formula, symmetry, system, functional, remark, result
hexagonal C2SiTa3, P6_3/mmc, neutral C vacancy (V(C)), r2SCAN, -, M_tot(with vacancy) − M_tot(pristine) 0.00 μB
Ba2Zn2In, C2/m, -, r2SCAN, -, N(E_F) 0.75 per eV per atom
tetragonal ZnTiN2 (zinc titanium nitride), I-42d, p-type carriers, r²SCAN + SOC, -, (S²σ/τ)_max at T = 300 K 19 ×10¹⁰ W/(m K² s); (S²σ/τ)_max at T = 600 K 44 ×10¹⁰ W/(m K² s); (S²σ/τ)_max at T = 900 K 56 ×10¹⁰ W/(m K² s)
monoclinic BaSnS2 (barium tin sulfide), P2_1/c, -, r²SCAN+rVV10, -, average on-site force constant of Ba 70 N/m; average on-site force constant of Sn 112 N/m; average on-site force constant of S 86 N/m
monoclinic As2Ba2O5, P2_1/c, -, r²SCAN shifted to the HSE06 gap, -, RI (long-wavelength limit) 1.94; ε_inf 3.75; refractive index at a wavelength of 589 nm 1.98; static electronic birefringence 0.126; birefringence at a wavelength of 589 nm 0.145; Abbe number (ν_d) 27
ScAlN2, Pmc21, -, r2SCAN, -, Kurtz–Perry effective second-harmonic generation coefficient d_KP 5.58 pm/V; largest nonlinear optical coefficient d with fundamental and second harmonic polarised in the same direction 6.92 pm/V; Miller's rule coefficient Δ 0.067 pm/V
CdI2-type NiO2, -, shear strain of +2.4% between the [1-100] and [0001] directions, r²SCAN+D3(BJ), -, lowest ω_opt(Γ) (< 0 if imaginary) 531.9 1/cm
ZrTaMoIr, F-43m, -, r2SCAN, -, elastic shear modulus 109 GPa; E 282 GPa; lateral contraction ratio ν 0.30; D_calc 13.7 g/cm³; K 230 GPa; A^U 0.39
monoclinic I2LuO2Sc, C2/m, -, r²SCAN+rVV10 shifted to the HSE06 gap, -, direct absorption edge (α = 1 μm⁻¹) 4.16 eV; theoretical E_onset − E_g 0.69 eV; direct absorption edge (α = 10 μm⁻¹) 4.76 eV; absorption coefficient at 589 nm from direct transitions 0.00 per μm; ideal solar cell efficiency for a 0.5 μm thick absorber with direct absorption only 0.1 %
double perovskite Ba2O6TaY, Fm-3m, Ti atom occupying a Ta lattice site (Ti(Ta)), HSE06, "The perfect crystal gains by a distortion that a defect or a carrier set off in another calculation, so it is probably unstable at 0 K, and these numbers are for the undistorted form", (-1/+1) level relative to the valence band maximum 0.98 eV; (-1/+1) level's depth below the conduction band minimum 3.99 eV; (-2/-1) level relative to the valence band maximum 4.68 eV; (-2/-1) level's depth below the conduction band minimum 0.28 eV
hexagonal Nb-Co-Ga compound NbCoGa, P-62m, -, r2SCAN, -, bulk modulus K 191 GPa
monoclinic AsBi2NSr6, P2_1/c, -, r²SCAN+rVV10 shifted to the HSE06 gap, -, theoretical E_onset − E_g 0.10 eV; direct absorption edge (α = 10 μm⁻¹) 2.07 eV; absorption coefficient at 589 nm from direct transitions 11 per μm; ideal solar cell efficiency for a 0.5 μm thick absorber with direct absorption only 28.6 %
Ba2Nb2O7, C2/m, +1.5% uniaxial strain along [010], PBEsol, without LO-TO splitting, highest-frequency Γ mode without LO–TO splitting 881 1/cm
Tutton salt Tl2Mn(SeO4)2·6H2O, -, -, r²SCAN+U, -, elastic constant C46 0.5 GPa
monoclinic Y4C7 (yttrium carbide), P2_1/c, -, HSE06 + SOC, -, intrinsic thermopower along the most conductive direction at 600 K -296 μV K⁻¹; intrinsic thermopower along the most conductive direction at 900 K -194 μV K⁻¹; zero-doping Seebeck coefficient at 600 K in the second most conductive principal direction 439 μV K⁻¹; zero-doping Seebeck coefficient at 900 K in the second most conductive principal direction 182 μV K⁻¹; Seebeck coefficient S of the undoped material at 600 K along the principal axis of lowest conductivity 138 μV K⁻¹
monoclinic Cs2AuCuSe2 (cesium gold copper selenide), C2/m, -, r2SCAN, -, cell volume per atom 38.4 Å³/atom
NaPbNpCl6, P-31c, -, r²SCAN+rVV10, -, theoretical minimum direct energy gap 1.90 eV; theoretical band gap including spin-orbit coupling 1.21 eV
hexagonal La2O3, P-3m1, Ge on La's site next to a vacancy of La, r2SCAN, Ge_La–v_La can rearrange into a lower defect, metastable (-2/-1) level relative to the valence band maximum 0.36 eV; metastable (-3/-2) level relative to the valence band maximum 3.79 eV
monoclinic PtS2Se2Sn, C2/m, -1.6% [001] uniaxial strain, HSE06+D3(BJ), -, lowest ω_opt(Γ) (< 0 if imaginary) 86.92 1/cm
GaN (gallium nitride), -, Cd–C defect pair (Cd(Ga)–C(N)), HSE06, -, metastable (-1/0) level relative to the valence band maximum 0.73 eV; metastable (-1/0) level's depth below the conduction band minimum 2.47 eV
orthorhombic Li4Pr3Ge4 (lithium praseodymium germanide), Immm, -, r2SCAN, -, ε_2 at 3 eV excluding the intraband (Drude) term 14; ε_2 at 5 eV excluding the intraband (Drude) term 10
CaZrPd2, P4/mmm, -, r2SCAN, -, bulk modulus K 83 GPa
orthorhombic BaGeHgSe4, Ama2, -, r²SCAN+rVV10 and r²SCAN, signs depend on the cell's orientation, piezoelectric coefficient d15 -14.2 pC/N; piezoelectric coefficient d24 -5.9 pC/N; piezoelectric coefficient d31 -0.3 pC/N; piezoelectric coefficient d32 -2.8 pC/N; piezoelectric coefficient d33 -1.3 pC/N
P6_3/mcm Ta5N6(0001)/P-3m1 La2O3(0001) junction, -, -, r²SCAN+rVV10, this method failed a lab check: work of separation, work of separation 1.54 J/m^2